First-principles data

intermetallic Mg₈Ag₆Al (R3̄)
functional: r²SCAN
calculated band gap: 0.00 eV